Simulation summary

Sc$_3$AlC$_3$ in Pmma by r²SCAN -> volume of the unit cell 205.1 Å³, number of atoms in the cell 14
AuCuIn2Se4 in I-4 by SevenNet-l3i5 (machine-learned potential) -> unit cell volume 434.5 Å³, number of formula units Z 2
Hf4GaSi in P4/mcc by r²SCAN -> unit cell volume (12 atoms) 228.6 Å³, volume per atom 19.05 Å³
Na$_3$Ir$_3$SeS$_5$ in Cm by HSE -> volume of the conventional unit cell 436.4 Å³, number of formula units Z 2, volume per atom 18.18 Å³
tin monosulfide in Pm$\bar{3}$m by r²SCAN -> unit cell volume 44.16 Å³, number of atoms in the cell 2
Ga$_5$N$_4$Sb in Imm2 by GGA-PBEsol -> cell volume V (20 atoms) 275.8 Å³
BiInF$_6$ in P$\bar{3}$ by r²SCAN -> unit cell volume (Z = 3) 395.4 Å³
Al$_3$GaO$_4$ in C2 by r²SCAN -> volume of the conventional unit cell 204.8 Å³, number of formula units Z 2
Ni2AgGa in P4/mmm by r²SCAN -> cell volume 51.24 Å³, number of atoms in the cell 4, volume per atom 12.81 Å³
HfFeP in P-62m by r²SCAN -> volume of the conventional unit cell 126.1 Å³, number of atoms in the cell 9
CdThBr$_6$ in R$\bar{3}$ by r2SCAN+rVV10 -> unit cell volume (hexagonal axes) 778.1 Å³, number of atoms in the cell 24
ZrTiC in P-62m by r²SCAN -> unit-cell volume 119.9 Å³, number of formula units Z 3, volume per atom 13.33 Å³